According to r2SCAN, In4MgLa15 [P4/mmm] has a shear modulus of 20.8 GPa, a Young's modulus of 52.2 GPa, a Poisson ratio of 0.25, a density of 6.48 g/cm³, a hydrostatic bulk modulus of 35.4 GPa and a universal anisotropy index of 0.17.
According to SevenNet-l3i5+D3(BJ) (machine-learned potential), Cu2ScLaO4 [P-3m1] has a lowest optical phonon at the zone centre (negative if imaginary) of 29.25 cm⁻¹.
According to r2SCAN, CaNi3As2 [C2/m] has an interband ε2 (3 eV) of 8.5 and an interband ε2 (5 eV) of 6.5.
At the r2SCAN+rVV10 level, Nb2Tl4O7 [P-3m1] shows a nearest neighbours (Nb–O) of 1.83 Å and a nearest neighbours (Tl–O) of 2.46 Å.
According to r2SCAN, the 3C-SiC(001)–ReSi interface has an interface energy of 2.35 J/m².
According to HSE06, Ni2Ca2O5 [Pbam] has a calculated gap of one spin of 2.32 eV.
According to r2SCAN, Y5AsS4 [Immm] has an absorption of a small sphere in water (400 to 700 nm) of 45 μm²/μm³ and an absorption of a small sphere in water (700 to 1350 nm) of 5.1 μm²/μm³.
At the r2SCAN level, ReCdO4I [C2/m] shows a volume of 23.3 Å³ per atom.
At the PBEsol level, K2SrCd2S4 [C2/m] shows a static dielectric constant of 11.5.
At the r2SCAN level, Ga2PdBaGe [I4mm] shows a volume of 21.8 Å³ per atom.
At the r2SCAN level, ScTi2N [Cmmm] shows a permittivity at 633 nm (ε1) of -4.9 and a permittivity at 633 nm (ε2) of 19.
At the r2SCAN+SOC level, Ti3Co2Ag [P4/mmm] shows an orbital moments (spins along c, Co) of 0.038 μB, an orbital moments (spins along c, Ag) of 0.002 μB and an orbital moments (spins along a, Co) of 0.037 μB.